1. VMo2Cr3 in No. 65: r²SCAN density of states at the Fermi energy 0.39 per eV per atom
2. AgC4NH3I in No. 2: r2SCAN+rVV10 formation energy from the elements -0.04 eV atom⁻¹
3. hexagonal La2O3 in P-3m1, Hf on La's site next to N on O's site: HSE06 (remark: the host may rearrange around Hf_La–N_O(+6); Hf_La–N_O(+6) may not be converged; the host may rearrange around N_O(+7); N_O(+7) may not be converged) binding energy E_b for Fermi level at the host's own trapped hole's level (energy cost of separating the pair) -0.14 eV
4. Nb3CuFe2 in No. 123: r²SCAN magnetic moment per atom 0.44 μ_B/atom
5. paramontroseite VO2 in Pnma: r2SCAN+U interband part of Im ε(ω) at a photon energy of 0.5 eV 7.0, interband part of Im ε(ω) at a photon energy of 0.75 eV 8.6, interband part of Im ε(ω) at a photon energy of 1 eV 16, interband part of Im ε(ω) at a photon energy of 1.25 eV 13, interband part of Im ε(ω) at a photon energy of 1.5 eV 6.9, interband part of Im ε(ω) at a photon energy of 2 eV 1.5
6. Zr2Br3Cl3 in P-62m: r2SCAN+rVV10 effective mass of electrons in the (001) plane 1.8 m_0, electron m* (∥ c) 4.4 m_0
7. Os on a N-terminated diamond (001) substrate: r²SCAN interface energy per unit area 4.52 J m-2
8. CuTi2O2(PO4)2 in No. 14: r²SCAN rms displacement of P along the a axis at 298 K 0.063 Å, b-axis RMS displacement of P at 298 K 0.065 Å, rms displacement of P along c at 298 K 0.070 Å, rms displacement of O along the a axis at 298 K 0.089 Å, b-axis RMS displacement of O at 298 K 0.094 Å, rms displacement of O along c at 298 K 0.097 Å
9. RbEuCl3 in No. 161: HSE06 calculated direct band gap 3.06 eV
10. Th4SiPTe2 in No. 10: r2SCAN+rVV10 formation energy from the elements -1.33 eV atom⁻¹
11. Hf4FeSi in No. 124: r²SCAN bulk modulus K 136 GPa
12. tellurium dioxide (TeO2) in No. 15, F incorporated on the O sublattice (FO): DD-RSH-CAM (remark: further charges may be stable) E(-1/+1) - E_VBM 3.38 eV, E_CBM - E(-1/+1) 1.30 eV
13. nitrogen dioxide (NO2) in No. 4: rev-vdW-DF2 density ρ 1.96 g/cc [experiment: NO2 (solid, Im-3): density = 1.979 g/cm³ (78 K)]
14. LiAg3Mn2O6 in No. 12: r2SCAN+U m*_DOS (electrons) 1.3 m_0, conduction band effective density of states N_c at 300 K 3.6e+19 per cm³, CB1–CB2 separation within the CBM spin channel 0.63 eV, effective mass of holes 1.2 m_0, m_h* (DOS) 4.2 m_0, VB effective density of states at 300 K 2.1e+20 per cm³
15. CoNi5 in No. 187: r²SCAN interband part of Im ε(ω) at a photon energy of 3 eV 12, interband part of Im ε(ω) at a photon energy of 5 eV 4.0
16. Cd2HgZnS4 in R3m, +1% uniaxial strain along [1-100]: PBEsol V/N 23.5 Å³ per atom